## tetragonal SnGe₂C₄Si (space group I4̄2m)
TM results
remark: doubtful: it includes the strain energy of another functional's geometry
energy per atom referenced to the I4̄ atomic arrangement: -15.97 meV atom⁻¹